{"formula": "PdAuBi", "sg": "P6_3/mmc, No. 194", "xc": "r2SCAN+rVV10", "formation enthalpy [eV atom⁻¹]": -0.1}
{"formula": "Au2SbSe3", "sg": "C2/m, No. 12", "case": "treated as non-magnetic", "xc": "r2SCAN+rVV10", "formation enthalpy [eV atom⁻¹]": -0.1}